Al1 Ga6 Zn8 [R3̄] by r²SCAN → interband contribution to ε2 at 0.5 eV 191, interband contribution to ε2 at 0.75 eV 129, interband contribution to ε2 at 1 eV 104, interband contribution to ε2 at 1.25 eV 85, interband contribution to ε2 at 1.5 eV 66, interband contribution to ε2 at 2 eV 32
Au8 Mn1 Zn6 [R3̄] by r²SCAN → calculated fundamental gap including spin–orbit effects 0.00 eV
As5 Se12 Ta37 [P4mm] by r2SCAN+rVV10 → enthalpy of formation -0.45 eV per atom
NbAs [I41md], electrons by HSE06+SOC → highest power factor normalised by the relaxation time at 300 K 31 ×10¹⁰ W/(m K² s), highest power factor normalised by the relaxation time at 600 K 69 ×10¹⁰ W/(m K² s), highest power factor normalised by the relaxation time at 900 K 86 ×10¹⁰ W/(m K² s)
Pd4 Sb12 Sn1 [Im3̄], Sb-121 Mossbauer data by r2SCAN+rVV10 → chemical isomer shift of antimony with respect to InSb -1.94 mm/s, eQV_zz(Sb) 3.35 mm/s, main component Vzz of the EFG tensor at Sb -7.65 ×10²¹ V/m², EFG asymmetry parameter η at the Sb site 0.97
Ag1 Al1 Au1 Pd1 [P4mm] by r²SCAN → volume per atom 15.9 Å³/atom
Zr5N2 [C2/c], (20-1) surface, ending in 2 N over 2 Zr and, on the other side, ending in 2 Zr over Zr by r²SCAN → average surface formation energy 2.24 J/m², mean surface stress (fxx + fyy)/2 (tension positive) 1.1 N/m
InGa7O12 [P-1], Sn on In's site, in the growth that favours it most by r2SCAN with HSE06 band edges → ΔHf (EF = E_VBM + Eg/2) -1.15 eV
K2 O12 Pt1 Te3 [R3̄m] by HSE06 → calculated bandgap 2.82 eV
As1 In7 N2 P4 [R3m], -2.25% uniaxial strain along [11-20] by r²SCAN → lowest zone-center optical phonon frequency (negative if imaginary) 28.23 cm-1
NaRhGeO4 [Imma] by r²SCAN → volume per atom 11.3 Å³/atom
Ca1 Mg1 Se2 [P4/mmm] by r²SCAN → volume per atom 23.6 Å³/atom
Rb2Zn3Sn2Sb6 [I-43m] by HSE06 → calculated direct band gap 0.97 eV
Ba3 Nb1 O9 Sr1 Ta1 [P3m1] by WC (remark: doubtful: it includes the strain energy of another functional's geometry) → enthalpy of formation -3.02 eV per atom
Cr3 Cu2 Nb1 S8 [Pmna] by r²SCAN → net magnetic moment μ 0.00 μB per atom
In2 N1 Ti2 [R3̄m] by PET-MAD-S 1.6 (machine-learned potential) → shear modulus (VRH average) 63.40 GPa, Young's modulus (Voigt–Reuss–Hill average) 158.9 GPa, C11 191.1 GPa, C12 61.61 GPa, C13 57.83 GPa, C33 233.7 GPa
Bi₂TeO₅(100) [Aem2] deposited on Cu₃TaSe₄(110) [P4̄3m] by r2SCAN+rVV10 → work of interfacial separation 0.57 J/m², shortest interfacial contact distance 1.95 angstrom, interface dipole Δ -0.61 eV
C2 Li1 Na3 O6 [C2/m] by r2SCAN shifted to the HSE06 gap → refractive index at 589 nm at 34° to the c axis 1.45, refractive index n along [010] at λ = 589 nm 1.61, refractive index n at 22° from [100] (λ = 589 nm) 1.62
Al10 O16 Zn1 [R3m], zinc vacancy by r2SCAN with HSE06 band edges → luminescence band width at 300 K for capture of an electron by the defect with charge -1 0.80 eV
(112̄0) Ac2 Al1 Fe1 O6 surface [R3̄] by r2SCAN+U → surface formation energy 1.37 J/m²
K1 Sb1 Zn1 [P6̄m2] by r2SCAN+rVV10 → average net Bader charge per K atom 0.78 e, average net Bader charge per Zn atom 0.15 e, average net Bader charge per Sb atom -0.93 e
Ag3 Sn1 Sr4 [Pmm2] by PBEsol → density of states N(E) averaged over approximately EF ± 0.2 eV 0.687 states/eV per atom
Mo1 Te2 [P2₁/m], dilute-limit Ga incorporation by r2SCAN+rVV10 (remark: it replaces Te) → enthalpy of solution at saturation 1.15 eV, volume change of the host lattice 0.8 Å³ per solute atom
LaPtAl [P-62m] by r²SCAN → aluminum 3p occupation number per atom 2.1, centre of gravity of the occupied Al 3p states with respect to the Fermi energy -2.76 eV
wurtzite ZnO [P6₃mc], pair made of oxygen-site fluorine and zinc-site sodium by HSE06 (remark: a level of Na_Zn may be missing) → association energy (positive = bound) for Fermi level at the valence band maximum 0.95 eV, association energy (positive = bound) for Fermi level in the middle of the gap 0.95 eV, association energy (positive = bound) for Fermi level at the conduction band minimum 0.95 eV, association energy (positive = bound) for neutral pair from neutral constituents 3.48 eV
KBi(SO4)2 [R32] by r²SCAN → me* (∥ ab) 8.4 m₀, electron mass parallel to the c-axis 5.3 m₀
Fe2 Ga1 O9 Sr3 [P3̄m1] by r2SCAN+U → R(450 nm) 26 %, R(550 nm) 19 %, R(633 nm) 21 %, R(650 nm) 21 %
As2 O1 Sr3 [Pbam] by r2SCAN+rVV10 → main component Vzz of the EFG tensor at O -3.63 ×10²¹ V/m², EFG asymmetry parameter η at the O site 0.16, size of the O NMR quadrupolar coupling CQ 2.25 MHz, highest-frequency O NQR line 0.671 MHz
MnCo2GaC [P4/mmm] by r²SCAN → interband contribution to ε2 at 3 eV 14, interband contribution to ε2 at 5 eV 12
Cl5 Co1 K1 Pb1 [C2/c] by r2SCAN+U+rVV10 shifted to the HSE06 gap → direct absorption onset at α = 1 μm⁻¹ 4.08 eV, calculated offset of the absorption onset above the band gap 0.05 eV, direct absorption onset at α = 10 μm⁻¹ 5.43 eV, direct absorption coefficient at 589 nm 0.00 per μm, ideal solar cell efficiency η (thickness L = 0.5 μm, direct absorption) 0.0 %
Co4 Sb1 Sc5 [P4/mmm] by r²SCAN → net magnetic moment μ 0.15 μB per atom
Nb2Ni3S8 [Pbam] by r²SCAN → wavenumber ν̃ of the most intense IR line 337 cm-1, integrated molar absorption coefficient of the strongest IR band 535 km/mol, total infrared absorption intensity 1557 km/mol, frequency of the highest polar LO mode 425 cm-1